r2SCAN gives Na4FeH6 (sodium iron hydride) in P4/mnc, tetragonal a unit cell volume (Z = 2) of 271.0 Å³ and a volume per atom of 12.32 Å³.
PBEsol predicts that CsCl-type scandium monoarsenide has a unit cell volume (Z = 1) of 37.38 Å³ and a volume per atom of 18.69 Å³.
r2SCAN gives ThGe2O6 in P-31m, trigonal a unit cell volume (9 atoms) of 107.4 Å³.
PBEsol predicts that Al4AsSb3 in Cm has a unit cell volume (16 atoms) of 442.0 Å³.
PBE gives the Sm-Rh compound SmRh in Pnma, orthorhombic a unit cell volume (Z = 4) of 179.1 Å³.
r2SCAN gives the Pt-Ga-Sn compound Pt3Ga4Sn3 in Im-3m, cubic a unit cell volume (Z = 4) of 768.8 Å³ and a volume per atom of 19.22 Å³.
PBE predicts that face-centered cubic palladium has a unit cell volume (4 atoms) of 61.43 Å³.
PBEsol gives IrN2 in Pnnm a unit cell volume of 54.39 Å³, a number of formula units Z of 2 and a volume per atom of 9.065 Å³.
PBE+D3(BJ) gives VSnS3Se in Cm, monoclinic a unit cell volume of 247.3 Å³, a number of formula units Z of 2 and a volume per atom of 20.61 Å³.
N12 gives InGa4P4Sb in Cm, monoclinic a unit cell volume of 446.6 Å³ and a number of formula units Z of 2.
PBE gives NbOsB in Pmma a unit cell volume of 223.7 Å³ and a number of atoms in the cell of 18.
r2SCAN gives PdP2O6 in C2/c, monoclinic a unit cell volume (36 atoms) of 490.3 Å³.
PBE+U gives Sr2NbVO7 in Cmc21 a unit cell volume (44 atoms) of 605.4 Å³.
r2SCAN gives Ca7Mo4O19 (calcium molybdenum oxide) in C2/m, monoclinic a unit cell volume (Z = 2) of 720.6 Å³ and a volume per atom of 12.01 Å³.
r2SCAN gives NbVW2 in F-43m a unit cell volume (Z = 4) of 251.1 Å³.
r2SCAN predicts that the Ti-Nb compound Ti5Nb2 in C2/c, monoclinic has a unit cell volume (28 atoms) of 492.0 Å³.
r2SCAN predicts that ZnHf3N2 (zinc hafnium nitride) in P6_3/mmc, hexagonal has a unit cell volume of 169.7 Å³, a number of formula units Z of 2 and a volume per atom of 14.14 Å³.
mBEEF gives AgHg2InSe4 in I-42m a unit cell volume of 464.4 Å³, a number of atoms in the cell of 16 and a volume per atom of 29.03 Å³.
HSE06 predicts that NaBaPO4 in P3m1, trigonal has a unit cell volume of 199.2 Å³ and a number of atoms in the cell of 14.
PBE predicts that TiPdAlAs (titanium palladium aluminum arsenide) in Pmn2_1, orthorhombic has a unit cell volume of 136.7 Å³ and a number of atoms in the cell of 8.
MACE-MPA-0 (machine-learned potential) predicts that ordered TiGe0.5Si1.5 in C2, monoclinic has a unit cell volume of 174.3 Å³ and a number of atoms in the cell of 12.
LDA gives Zn7S2Se5 in R3m, rhombohedral a unit cell volume (hexagonal axes) of 878.1 Å³ and a number of atoms in the cell of 42.
rVV10 gives NaSbOCl4 in C2/m, monoclinic a unit cell volume (Z = 2) of 319.1 Å³ and a volume per atom of 22.79 Å³.
HSE06 gives GdNiAs (gadolinium nickel arsenide) in P6_3/mmc, hexagonal a unit cell volume of 110.9 Å³ and a number of atoms in the cell of 6.